Simulation summary

Crystal; Space group; Functional; Result
KAgO; I4/mmm; DFT (r2SCAN); "conventional cell volume (Z = 8) 528.0 Å³; volume per atom 22.00 Å³"
InBS2; I4/mcm; HSE06+D3; "conventional cell volume 293.3 Å³; number of formula units Z 4"